Task: estimate the SevenNet-l3i5 (machine-learned potential) result for infinite-layer SrCuO2 (P4/mmm).
Answer: volume of the conventional unit cell (4 atoms) 54.23 Å³ and volume per atom 13.56 Å³

Q: What does MACE-MPA-0 (machine-learned potential) give for trigonal Ga2AlAs3 (P3m1, #156)?
A: The unit-cell volume (12 atoms) is 283.8 Å³ and the volume per atom is 23.65 Å³.

Task: estimate the r²SCAN+rVV10 result for trigonal V2Ru (P-3m1, #164).
Answer: unit cell volume (Z = 2) 78.52 Å³ and volume per atom 13.09 Å³

Q: What does DFT-LDA give for tetragonal Cs2Li4Br5Cl (I-42m, #121)?
A: The volume of the conventional unit cell (Z = 2) is 632.1 Å³ and the volume per atom is 26.34 Å³.

Q: What does HSE give for monoclinic In2Al2P3Sb (Cm, #8)?
A: The unit cell volume is 397.2 Å³, the number of formula units Z is 2 and the volume per atom is 24.82 Å³.

Q: What does r²SCAN give for B20 RuGe?
A: The unit cell volume is 114.5 Å³ and the number of atoms in the cell is 8.

Q: What does GGA-PBEsol give for La2Ru2Al (Immm)?
A: The conventional cell volume is 211.4 Å³ and the number of formula units Z is 2.

Task: estimate the r²SCANh result for orthorhombic Ir2S3 (Pbcn, #60).
Answer: unit cell volume (20 atoms) 313.4 Å³

Task: estimate the DFT-LDA result for Zn2HgSe2Te (Cm).
Answer: unit cell volume (Z = 2) 307.2 Å³ and volume per atom 25.60 Å³

Q: What does GGA-PBEsol give for orthorhombic MgCdHg2Te4 (Pmm2, #25)?
A: The unit-cell volume is 275.7 Å³ and the number of formula units Z is 1.

Task: estimate the r²SCAN result for tetragonal LaMgZnIn2 (I-4m2, #119).
Answer: unit cell volume 247.4 Å³ and number of atoms in the cell 10

Task: estimate the r²SCAN result for orthorhombic MgLaAlO4 (Aem2, #39).
Answer: unit cell volume 367.7 Å³ and number of formula units Z 4

Task: estimate the SCAN+rVV10 result for V4CrNi (P4/mmm).
Answer: conventional cell volume (Z = 1) 73.40 Å³

Q: What does EAM (force field) give for Fe2Pt3PdNi2 (Pmm2)?
A: The cell volume V (Z = 1) is 102.3 Å³ and the volume per atom is 12.79 Å³.

Q: What does r²SCAN give for cubic WFe2Al (Fm-3m, #225) (remark: not the ground state)?
A: The conventional cell volume is 195.9 Å³ and the number of formula units Z is 4.

Task: estimate the HSE12s result for TiMoSi4C6 (Pmm2).
Answer: conventional cell volume (Z = 1) 132.4 Å³ and volume per atom 11.03 Å³